Computed values

When orthorhombic Sc₃InN₄ (Cmmm) is calculated with PET-OMat-S (machine-learned potential), the conventional cell volume is 190.4 Å³, the number of formula units Z is 2 and the volume per atom is 11.90 Å³.
When monoclinic Nb₂VTeSe₈ (P2₁/m) is calculated with r2SCAN+D4, the conventional cell volume (24 atoms) is 536.4 Å³ and the volume per atom is 22.35 Å³.
We ran PBEsol on trigonal CaCu₂Se₂ (P3̄m1) and found that its conventional cell volume (5 atoms) is 94.69 Å³ and its volume per atom is 18.94 Å³.
We ran r2SCAN on rhombohedral ZnAlSbS (R3m) and found that its conventional cell volume (hexagonal axes, 12 atoms) is 296.3 Å³.